Computed values

ordered SnSe0.5S0.5 (space group Pmc2_1, No. 26)
functional: DFT (PBE)
density: 5.34 g/cm³
energy above competing phases: 5 meV/atom
cohesive energy: 3.45 eV/atom